Simulation summary

With r2SCAN+U+rVV10, we obtain for K2Cu2Cl5 (Ima2) an intraband plasma frequency of 1.62 eV, a Fermi velocity v_F (rms) of 2.98 ×10⁵ m/s, a ρ_0 × λ of 84.3 ×10⁻¹⁶ Ω m², a minimum unscreened plasma frequency of 0.18 eV, a max. plasma freq. of 2.00 eV and a ρ_0λ along the best axis of 47.3 ×10⁻¹⁶ Ω m².

With r2SCAN meta-GGA, we obtain for Pd4AuAl (C2/m) an intraband plasma frequency of 5.16 eV, a Fermi velocity v_F (rms) of 6.41 ×10⁵ m/s, a ρ_0 × λ of 12.4 ×10⁻¹⁶ Ω m², a minimum unscreened plasma frequency of 4.78 eV, a max. plasma freq. of 5.35 eV and a ρ_0λ along the best axis of 11.5 ×10⁻¹⁶ Ω m².

Calculations on AlRu6Sc5 (Immm, no. 71) with r2SCAN meta-GGA yield an intraband plasma frequency of 4.64 eV, a Fermi velocity v_F (rms) of 4.07 ×10⁵ m/s, a ρ_0 × λ of 10.4 ×10⁻¹⁶ Ω m², a minimum unscreened plasma frequency of 3.64 eV, a max. plasma freq. of 6.05 eV and a ρ_0λ along the best axis of 6.77 ×10⁻¹⁶ Ω m².

With r2SCAN meta-GGA, we obtain for AgPd4Ca (F-43m, no. 216) an intraband plasma frequency of 4.59 eV, a Fermi velocity v_F (rms) of 4.80 ×10⁵ m/s and a ρ_0 × λ of 12.1 ×10⁻¹⁶ Ω m².

Calculations on Ir4YB4 (P42/n, no. 86) with r2SCAN meta-GGA yield an intraband plasma frequency of 2.41 eV, a Fermi velocity v_F (rms) of 3.41 ×10⁵ m/s, a ρ_0 × λ of 31.0 ×10⁻¹⁶ Ω m², a minimum unscreened plasma frequency of 1.69 eV, a max. plasma freq. of 3.42 eV and a ρ_0λ along the best axis of 17.0 ×10⁻¹⁶ Ω m².

Calculations on LuB2C2 (P4/mbm, no. 127) with r2SCAN meta-GGA yield an intraband plasma frequency of 5.22 eV, a Fermi velocity v_F (rms) of 8.02 ×10⁵ m/s, a ρ_0 × λ of 15.8 ×10⁻¹⁶ Ω m², a minimum unscreened plasma frequency of 5.01 eV, a max. plasma freq. of 5.33 eV and a ρ_0λ along the best axis of 15.5 ×10⁻¹⁶ Ω m².

With r2SCAN meta-GGA, we obtain for Al6GaZn5 (C2/m, no. 12) an intraband plasma frequency of 10.08 eV, a Fermi velocity v_F (rms) of 13.6 ×10⁵ m/s, a ρ_0 × λ of 6.98 ×10⁻¹⁶ Ω m², a minimum unscreened plasma frequency of 9.99 eV, a max. plasma freq. of 10.23 eV and a ρ_0λ along the best axis of 6.80 ×10⁻¹⁶ Ω m².

Calculations on Rh6LaGeSi3 (P-6m2, no. 187) with r2SCAN meta-GGA yield an intraband plasma frequency of 3.29 eV, a Fermi velocity v_F (rms) of 4.39 ×10⁵ m/s, a ρ_0 × λ of 21.2 ×10⁻¹⁶ Ω m², a minimum unscreened plasma frequency of 2.99 eV, a max. plasma freq. of 3.82 eV and a ρ_0λ along the best axis of 16.4 ×10⁻¹⁶ Ω m².

Calculations on Ti8BiSb2 (C2/m) with r2SCAN meta-GGA yield an intraband plasma frequency of 1.18 eV, a Fermi velocity v_F (rms) of 1.39 ×10⁵ m/s, a ρ_0 × λ of 53.0 ×10⁻¹⁶ Ω m², a minimum unscreened plasma frequency of 0.94 eV, a max. plasma freq. of 1.34 eV and a ρ_0λ along the best axis of 43.0 ×10⁻¹⁶ Ω m².

Calculations on Zn3Au2Pt (P4/mmm, no. 123) with r2SCAN meta-GGA yield an intraband plasma frequency of 7.51 eV, a Fermi velocity v_F (rms) of 10.4 ×10⁵ m/s, a ρ_0 × λ of 10.3 ×10⁻¹⁶ Ω m², a minimum unscreened plasma frequency of 7.03 eV, a max. plasma freq. of 8.39 eV and a ρ_0λ along the best axis of 9.39 ×10⁻¹⁶ Ω m².

Calculations on Co4UB (P6/mmm, no. 191) with r2SCAN meta-GGA yield an intraband plasma frequency of 3.22 eV, a Fermi velocity v_F (rms) of 2.14 ×10⁵ m/s, a ρ_0 × λ of 12.8 ×10⁻¹⁶ Ω m², a minimum unscreened plasma frequency of 2.71 eV, a max. plasma freq. of 4.04 eV and a ρ_0λ along the best axis of 11.1 ×10⁻¹⁶ Ω m².

Calculations on La6Ge2SeS3 (C2/m) with r2SCAN+rVV10 yield an intraband plasma frequency of 3.19 eV, a Fermi velocity v_F (rms) of 5.72 ×10⁵ m/s, a ρ_0 × λ of 28.4 ×10⁻¹⁶ Ω m², a minimum unscreened plasma frequency of 3.13 eV, a max. plasma freq. of 3.25 eV and a ρ_0λ along the best axis of 27.7 ×10⁻¹⁶ Ω m².